The (131) surface of FeCoB [Fmmm] was studied in RPBE, where its oxygen adsorption energy calculated with the RPBE functional equals -0.654 eV.